DFT results

AsB2P (I-42d, no. 122)
functional: r2SCAN
calculated band gap: 1.36 eV

CrN (I4/m, no. 87), (101) slab, 8.5 Å film
functional: SOGGA
calculated band gap: 0.00 eV

Na2Ni(PO4)F (P21/c)
functional: r²SCAN+U
calculated band gap: 4.29 eV

T2-MgAl2C2 (P-3m1)
functional: GW (G₀W₀@r²SCAN)
calculated band gap: 2.79 eV

Mg5Cu4Ag (P4/mmm)
functional: r2SCAN
calculated band gap: 0.00 eV

Pd2SnTi (I4/mmm, no. 139)
functional: HSE06
calculated band gap: 0.00 eV

La2LiRbSe4 (Cmcm, no. 63)
functional: HSE06
calculated band gap: 2.42 eV

xenotime-type LuO4P
functional: HSE06
calculated band gap: 7.99 eV
observed: band gap 8.27 eV (approximate)

Fr2PtSb2 (Cmcm)
functional: r²SCAN+rVV10
calculated band gap: 0.92 eV

Ba2SiN2 (Cmce)
functional: r2SCAN
calculated band gap: 0.00 eV

CoCuO4 (I41md), at 8 GPa
functional: HSE03
calculated band gap: 0.00 eV

Fe2MgPb2S5 (R3m, no. 160)
functional: OFR2
calculated band gap: 0.00 eV

Cd2F9HgTl3 (P-3m1, no. 164)
functional: HSE06
calculated band gap: 4.72 eV

Ge3Pb6Sn (I-4m2, no. 119), +3% biaxial strain in the (001) plane
functional: PBEsol
calculated band gap: 0.00 eV

GaBi3SeTe5 (Pm)
functional: MN12-SX
calculated band gap: 0.59 eV

CaNi2Pd2Al6 (Amm2)
functional: PBEsol
calculated band gap: 0.00 eV

B2Be2O5 (P21, no. 4)
functional: TASK
calculated band gap: 10.36 eV

NiO4Ta (P2/c, no. 13)
functional: HSE06
calculated band gap: 1.57 eV

GaBi (P4/nmm)
functional: HSE06
calculated band gap: 0.00 eV

C18H12Cl4 (P-1, no. 2)
functional: LC-ωPBE
calculated band gap: 6.49 eV

VSCl (Cc)
functional: HSE06
calculated band gap: 1.66 eV

Mo3O16WZr2 (P1, no. 1), +1% biaxial strain in the (001) plane
functional: HSE06
calculated band gap: 4.41 eV

PmPr2S6Tl3 (C2/m, no. 12)
functional: r²SCAN+rVV10
remark: 4f levels left out
calculated band gap: 1.73 eV

HfTe4V (P2/m, no. 10)
functional: HSE06
calculated band gap: 0.00 eV